At the r²SCAN0 level, Li2In2SiS6 (Cc, No. 9) shows a volume of the conventional unit cell (Z = 4) of 974.2 Å³ and a volume per atom of 22.14 Å³.
According to r²SCAN+rVV10, AuGaSn intermetallic (P4/nmm, No. 129) has a unit cell volume of 130.3 Å³ and a number of formula units Z of 2.
According to r2SCAN meta-GGA, dioptase (CuSiO3·H2O) has a unit cell volume (hexagonal axes, Z = 18) of 1428 Å³ and a volume per atom of 9.920 Å³.
At the DFT (PBE) level, potassium copper molybdenum nitride (KCuMoN2) (P-4m2, No. 115) shows a unit cell volume of 84.24 Å³ and a number of atoms in the cell of 5.
At the DFT (PBEsol) level, BaPd4Ge4 (I4/m) shows a conventional cell volume of 352.4 Å³ and a number of atoms in the cell of 18.
According to r2SCAN meta-GGA, barium gold antimonide (Ba2AuSb) (Fm-3m, No. 225) has a volume of the conventional unit cell (16 atoms) of 565.2 Å³.
At the HSE06 hybrid DFT level, cubic cadmium(II) selenide (F-43m, No. 216) shows a unit cell volume of 232.1 Å³, a number of formula units Z of 4 and a volume per atom of 29.01 Å³.
At the PBE+D3(BJ) level, tungsten(IV) sulfide (P63/mmc, No. 194) shows a unit-cell volume (6 atoms) of 104.5 Å³.